DFT results

formula; space group; theory; remark; B/G ratio; longitudinal sound velocity vL [km/s]; transverse sound velocity [km/s]; Debye sound velocity vD [km/s]; Debye temperature TD [K]; minimal lattice thermal conductivity (k_min) [W m-1 K-1]
Pt₄Fe₅; I4/mmm, #139; r2SCAN; metallic, and in good metals electrons carry most of the heat; 3.08; 4.59; 2.18; 2.46; 305; 0.86
Y3Au3Sb4; I-43d; r2SCAN; -; 2.03; 3.94; 2.15; 2.40; 247; 0.55